BaZn (space group Cmcm, No. 63) was studied in DFT-r2SCAN, where its cohesive energy equals 1.94 eV per atom and its crystal density equals 4.83 g/cm^3.

CeLaNa2Sn2 (space group P-6m2, No. 187) was studied in DFT-r2SCAN, where its cohesive energy equals 3.38 eV per atom, its crystal density equals 5.16 g/cm^3 and its heat of formation with spin-orbit effects included equals -0.615 eV per atom.

Within AFQMC, SrO (strontium oxide) (space group P6_3/mmc, No. 194) (starting from the wurtzite structure) is found to have a cohesive energy of 5.095 eV per atom. Experiment gives SrO (rock salt, Fm-3m) a cohesive energy of 239.8 kcal/mol.

Within DFT-r2SCAN, Ba8Sr2Ag (space group C2/m) is found to have a cohesive energy of 2.13 eV per atom and a crystal density of 3.42 g/cm^3.